When Cs2RbKCl4 (P2/m, monoclinic) is calculated with r2SCAN, the unit cell volume is 304.8 Å³ and the number of formula units Z is 1.
When Ba2AgIn4Al3 (P-4m2, tetragonal) is calculated with LDA, the unit cell volume (Z = 1) is 248.8 Å³.
When VAgSi2 (P4/mmm, tetragonal) is calculated with r2SCAN, the unit-cell volume is 58.88 Å³, the number of formula units Z is 1 and the volume per atom is 14.72 Å³.
When La6Bi3As2Te (C2/m, monoclinic) is calculated with r²SCAN+rVV10, the cell volume V is 803.0 Å³ and the number of atoms in the cell is 24.
When NbGe2 (I4/mmm, tetragonal) is calculated with PET-OMAD-S (machine-learned potential), the unit cell volume (6 atoms) is 95.79 Å³.
When NaNCO (R3m, rhombohedral) is calculated with PBEsol, the conventional cell volume (hexagonal axes, Z = 3) is 170.2 Å³ and the volume per atom is 14.19 Å³.
We ran r2SCAN on SrCaPb2Te4 (Cmmm, orthorhombic) and found that its cell volume is 561.5 Å³ and its number of atoms in the cell is 16.
When Sr2Tl2NP (Pmmm, orthorhombic) is calculated with PBEsol, the volume of the unit cell is 163.2 Å³, the number of formula units Z is 1 and the volume per atom is 27.20 Å³.
When GaBAsSb (Pmm2, orthorhombic) is calculated with PBEsol, the cell volume (4 atoms) is 80.89 Å³ and the volume per atom is 20.22 Å³.
When strontianite (SrCO3) is calculated with PBE0, the unit cell volume is 261.8 Å³, the number of formula units Z is 4 and the volume per atom is 13.09 Å³.
We ran PBEsol on TaW7N8 (Fmm2) and found that its volume of the unit cell (Z = 4) is 650.5 Å³ and its volume per atom is 10.16 Å³.
We ran HSE06 on Sc2TeS (R3m, rhombohedral) and found that its cell volume V (hexagonal axes) is 249.8 Å³, its number of formula units Z is 3 and its volume per atom is 20.81 Å³.
We ran HSE06+D3(BJ) on C12H4I4O2S4 (P-1, triclinic) and found that its volume of the conventional unit cell (26 atoms) is 432.3 Å³.
We ran r2SCAN on Zr4BC3 (Pm-3m, cubic) and found that its cell volume V is 107.5 Å³, its number of atoms in the cell is 8 and its volume per atom is 13.44 Å³.
We ran PET-OMat-S (machine-learned potential) on Fe3PtNi2 (P4/mmm) and found that its conventional cell volume is 73.27 Å³, its number of atoms in the cell is 6 and its volume per atom is 12.21 Å³.
We ran r²SCAN+rVV10 on Mo3AlNi2 (P3m1) and found that its conventional cell volume (Z = 1) is 82.96 Å³.
We ran PBE on ordered AlP0.5As0.5 (R3m, rhombohedral) and found that its cell volume V (hexagonal axes, 12 atoms) is 266.6 Å³.
We ran rev-vdW-DF2 on α-GaF3 and found that its unit cell volume (hexagonal axes) is 280.1 Å³ and its number of formula units Z is 6.
We ran PET-MAD-S 1.6 (machine-learned potential) on Cs2TiF6 (Fm-3m, cubic) and found that its unit-cell volume (36 atoms) is 725.1 Å³.
We ran PET-MAD-S 1.6 (machine-learned potential) on TiSi (P21/m, monoclinic) and found that its unit-cell volume (Z = 2) is 59.27 Å³.
We ran SevenNet-l3i5 (machine-learned potential) on MgCo4Sn6 (I-42m) and found that its cell volume (22 atoms) is 414.1 Å³.
When Ga3PAsBi (Imm2, orthorhombic) is calculated with optB88-vdW, the cell volume is 306.1 Å³, the number of atoms in the cell is 12 and the volume per atom is 25.50 Å³.
We ran PET-MAD-S 1.6 (machine-learned potential) on WCu (P4/nmm, tetragonal) and found that its volume of the conventional unit cell (Z = 2) is 56.43 Å³.
When hydrophilite (CaCl2) is calculated with PET-OMat-S+D3(BJ) (machine-learned potential), the unit cell volume is 168.0 Å³ and the number of formula units Z is 2.
When Mn5InAl4 (P4/mmm, tetragonal) is calculated with MACE-MPA-0 (machine-learned potential), the volume of the conventional unit cell is 141.1 Å³, the number of formula units Z is 1 and the volume per atom is 14.11 Å³.
We ran PBEsol on WNbO4 (I41md, tetragonal) and found that its cell volume is 271.4 Å³, its number of atoms in the cell is 24 and its volume per atom is 11.31 Å³.
We ran SevenNet-l3i5 (machine-learned potential) on Cu3N (Pm-3m, cubic) and found that its volume of the conventional unit cell (Z = 1) is 55.42 Å³.
When B-type Sm2O3 is calculated with revPBE, the unit cell volume (30 atoms) is 467.1 Å³.
We ran r2SCAN on CaRhSi3 (I4mm, tetragonal) and found that its conventional cell volume is 171.2 Å³ and its number of atoms in the cell is 10.
We ran PBEsol on Ti2W3C5 (Amm2, orthorhombic) and found that its cell volume (Z = 2) is 207.3 Å³.
We ran SevenNet-l3i5 (machine-learned potential) on TaMoCo10 (R-3, rhombohedral) and found that its volume of the conventional unit cell (hexagonal axes, Z = 3) is 418.2 Å³.
When cinnabar-type CdTe is calculated with HSE06, the volume of the conventional unit cell (6 atoms) is 188.4 Å³.